compound, space group, functional, interband part of Im ε(ω) at a photon energy of 0.5 eV, interband part of Im ε(ω) at a photon energy of 0.75 eV, interband part of Im ε(ω) at a photon energy of 1 eV, interband part of Im ε(ω) at a photon energy of 1.25 eV, interband part of Im ε(ω) at a photon energy of 1.5 eV, interband part of Im ε(ω) at a photon energy of 2 eV
Cu1 Ga2 Zn6, "Immm, orthorhombic", r2SCAN meta-GGA, 98, 50, 32, 20, 13, 13